SrIn4Sn in P6/mmm was studied in r²SCAN, where its strontium electric field gradient (Vzz) equals -1.26 ×10²¹ V/m², its Sr-site field-gradient asymmetry parameter equals 0.00, its Sr quadrupolar coupling magnitude equals 9.32 MHz, its maximum strontium nuclear quadrupole resonance (NQR) frequency equals 1.55 MHz, its indium electric field gradient (Vzz) equals 3.22 ×10²¹ V/m² and its In-site field-gradient asymmetry parameter equals 0.00.

Within HSE06 with spin–orbit coupling, the InxAl1−xAs (x = 0.5625)/In0.875Al0.125As0.4375P0.5625 interface, strained to AlAs0.4375Sb0.5625 (110) is found to have an Ec(In0.875Al0.125As0.4375P0.5625) - Ec(In0.5625Al0.4375As) of -0.148 eV, an Ev(In0.5625Al0.4375As) - Ev(In0.875Al0.125As0.4375P0.5625) of 0.070 eV, a calculated energy gap of In0.5625Al0.4375As of 1.178 eV and a calculated energy gap of In0.875Al0.125As0.4375P0.5625 of 1.100 eV.

Within r2SCAN with HSE06 band edges, SrLuCuS3 in Cmcm is found to have a p-type pinning level above the valence band edge of -0.24 eV and an n-type doping limit below the CBM of 0.68 eV.

Within MACE-MPA-0 (machine-learned potential), TiWRu3Co3 in P-4m2 (remark: without LO-TO splitting) is found to have an ω_max(Γ) of 220 cm⁻¹.

A dilute Mn solute in tetragonal Mo5Si3 in I4/mcm was studied in r²SCAN (remark: it replaces Mo), where its solution energy at the solubility limit equals 0.16 eV, its volume change of the host lattice equals -2.9 Å³ per solute atom and its solute magnetic moment equals 2.8 μ_B.

Within r2SCAN with HSE06 band edges, a native arsenic interstitial (As_i) in AuAsO4 in C2/c (remark: further charges may be stable) is found to have a trap level Et − Ev (1+/3+) of 0.33 eV and a trap depth Ec − Et (1+/3+) of 3.39 eV.

A scandium dopant on a gallium site (ScGa) in digallium pentatelluride in I4/m (1 in 8) was studied in PET-MAD-S 1.6 (machine-learned potential), where its substitution energy equals -1.57 eV.

Within r2SCAN+U, SrCa7Mn7TiO22 in Cm is found to have a total magnetic moment per atom of 0.45 Bohr magnetons per atom.

TiNb2Si6 in C222 was studied in r²SCAN, where its Si–Si nearest-neighbor distance equals 2.54 angstrom, its dNN(Ti–Si) equals 2.58 angstrom and its dNN(Nb–Si) equals 2.61 angstrom.

Within r²SCAN, Ca2LuRuO6 in P21/c (at 600 K) is found to have an a-axis lattice thermal conductivity of 2.1 W/mK, a b-axis lattice thermal conductivity of 2.1 W/mK and a phonon thermal conductivity parallel to c of 2.1 W/mK.

Within r²SCAN, Y2NiIr in Fm-3m is found to have a Fermi-level density of states g(EF) in the presence of SOC of 0.55 per eV per atom and a cohesive energy with SOC of 5.40 eV atom⁻¹.

Ta3WIr4 in Pmmm was studied in r²SCAN, where its C44 equals 202 GPa, its C55 equals 144 GPa and its C66 equals 168 GPa.